Q: What does RPBE give for TiNi6Zn (P4/mmm) (compare: mixture)?
A: The Eg (RPBE) is 0.00 eV.